First-principles data

formula  space group  case  functional  result
cobalt pyroarsenate  P1  -  r2SCAN+U shifted to the HSE06 gap  long-wavelength refractive index 1.86; high-frequency dielectric constant ε_∞ 3.48; n at 589 nm 1.90; long-wavelength birefringence 0.021; Δn(589 nm) 0.022; constringence 35
K2PdCl4  P4/mmm  (110) surface, ending in half a plane of K over Cl  r2SCAN+rVV10  surface formation energy 0.4 J m-2